Calculated properties

compound  symmetry  functional  result
ReCo$_2$O$_6$  #102  r²SCAN+U  conventional cell volume (Z = 2) 180.5 Å³
PdBa$_2$O$_4$  #65  WC  conventional cell volume (14 atoms) 269.7 Å³
AuAsO2  P21/m  r²SCAN  conventional cell volume 125.2 Å³; number of atoms in the cell 8
MgGeAs$_2$O$_8$  #12  MACE-MPA-0+D3(BJ) (machine-learned potential)  conventional cell volume (24 atoms) 276.8 Å³; volume per atom 11.53 Å³
NiBeMg$_5$Se$_8$  #71  r²SCAN  conventional cell volume 611.6 Å³; number of atoms in the cell 30
Ga$_2$MoVSc$_2$  #115  LDA  conventional cell volume (Z = 1) 100.2 Å³; volume per atom 16.70 Å³
Na3SnBi2  P4/mmm  r²SCAN+rVV10  conventional cell volume (6 atoms) 162.2 Å³
AsHS$_2$  #33  r²SCAN+rVV10  conventional cell volume 313.3 Å³; number of formula units Z 4
BiAgNa  #187  r²SCAN+rVV10  conventional cell volume 73.83 Å³; number of formula units Z 1
uranium diarsenide (UAs$_2$)  #129  r²SCAN  conventional cell volume (Z = 2) 131.5 Å³
VMn6Ge  P4/mmm  r²SCAN  conventional cell volume (Z = 1) 115.4 Å³
MoWSr$_2$O$_6$  #225  PET-OMat-S (machine-learned potential)  conventional cell volume 553.0 Å³; number of formula units Z 4
rock salt tin antimonide  #225  PBE+D3(BJ)  conventional cell volume (8 atoms) 225.3 Å³; volume per atom 28.16 Å³
Ge$_3$P$_4$  #227  GGA-PBEsol  conventional cell volume 1068 Å³; number of formula units Z 8
Zr3Ti3Ir2  R32  r²SCAN+rVV10  conventional cell volume (hexagonal axes, 24 atoms) 422.1 Å³
rock-salt TiC  Fm-3m  GGA-PBE  conventional cell volume (Z = 4) 81.42 Å³